Simulation summary

r2SCAN predicts that GaNi7 in Fm-3m, no. 225 has a field gradient Vzz (Ga) of 0.00 ×10²¹ V/m².

HSE06 predicts that Au2Mo3 in I4/mmm, no. 139 has a formation energy of 0.24 eV per atom.

r2SCAN gives Hf2Mg3Zr2 in Cmmm, no. 65 a resistivity times mean free path along worst axis of 61.8 ×10⁻¹⁶ Ω m².

HSE06 gives Ag6Au2Mn in P-1, no. 2 (remark: doubtful: it includes the strain energy of another functional's geometry) a formation energy of -0.06 eV per atom.